First-principles data

Within r2SCAN meta-GGA, AlCa₃ [Pm3̄m] is found to have a conventional cell volume of 127.7 Å³ and a number of atoms in the cell of 4. RbZn2BO3Cl2 [R32] was studied in MACE-MPA-0 (machine-learned potential), where its conventional cell volume (hexagonal axes) equals 600.8 Å³ and its number of formula units Z equals 3. Within GFN1-xTB (tight binding), Ga₄P₃Bi [P4̄3m] is found to have a conventional cell volume (8 atoms) of 206.5 Å³ and a volume per atom of 25.81 Å³. Within r2SCAN+rVV10, Bi₄ScYLa₂ [P2/m] is found to have a conventional cell volume of 260.6 Å³ and a number of formula units Z of 1. Within r2SCAN meta-GGA, Mn₂O₂CN₂ [C2/m] is found to have a conventional cell volume of 295.4 Å³, a number of formula units Z of 4 and a volume per atom of 10.55 Å³. RuLaCa₇ [Cmcm] was studied in r2SCAN meta-GGA, where its conventional cell volume equals 1407 Å³ and its number of atoms in the cell equals 36. Within DFT (PBE), Pt₂Ra [P6/mmm] is found to have a conventional cell volume of 82.68 Å³, a number of atoms in the cell of 3 and a volume per atom of 27.56 Å³. La₅Te₅S [C2/m] was studied in r2SCAN+rVV10, where its conventional cell volume equals 762.1 Å³, its number of atoms in the cell equals 22 and its volume per atom equals 34.64 Å³. NbSeTe [P1] was studied in rev-vdW-DF2, where its conventional cell volume (12 atoms) equals 288.9 Å³. Nb₂ZrSi₆ [C222] was studied in DFT (PBE), where its conventional cell volume equals 275.9 Å³ and its number of atoms in the cell equals 18. Within DFT-LDA, Co₃Mn₅N₂ [Pmm2] (remark: doubtful) is found to have a conventional cell volume (Z = 1) of 97.11 Å³. Within r2SCAN+rVV10, L10 AlTi is found to have a conventional cell volume (Z = 1) of 31.93 Å³. Within SevenNet-l3i5 (machine-learned potential), θ-TaN is found to have a conventional cell volume of 21.92 Å³ and a number of atoms in the cell of 2. CdAgCuGeSe₂Te₂ [P1] was studied in DFT (PBEsol), where its conventional cell volume (Z = 1) equals 213.7 Å³ and its volume per atom equals 26.72 Å³. Within DFT (PBEsol), Ni₂Ti₂GeSi [R3m] is found to have a conventional cell volume (hexagonal axes) of 257.1 Å³ and a number of atoms in the cell of 18. Ce₂O₃ [P3̄m1] was studied in r2SCAN meta-GGA, where its conventional cell volume (5 atoms) equals 78.75 Å³ and its volume per atom equals 15.75 Å³. Within r2SCAN meta-GGA, MgSc₃C₄ [Immm] is found to have a conventional cell volume (16 atoms) of 193.9 Å³. SrLaNO [R3m] was studied in r2SCAN meta-GGA, where its conventional cell volume (hexagonal axes, Z = 3) equals 217.7 Å³. Within r2SCAN meta-GGA, MoO3 [Pnna] is found to have a conventional cell volume (Z = 4) of 219.6 Å³ and a volume per atom of 13.72 Å³. Al₃Be₁₂Mg₁₂Si₂₂P₄₇ [P1] was studied in LAK, where its conventional cell volume equals 1835 Å³ and its number of atoms in the cell equals 96. Within r2SCAN meta-GGA, Cu2GaS3 [Cm] is found to have a conventional cell volume of 218.3 Å³ and a number of formula units Z of 2. WVFeO₇ [R3] was studied in r2SCAN+U, where its conventional cell volume (hexagonal axes, Z = 3) equals 528.0 Å³. Within DFT (PBEsol), VNb2Mo5 [I4/mmm] is found to have a conventional cell volume (Z = 2) of 247.8 Å³. Within r2SCAN+rVV10, Cu2Mn4WTe8 [P-42m] is found to have a conventional cell volume (Z = 1) of 424.8 Å³ and a volume per atom of 28.32 Å³.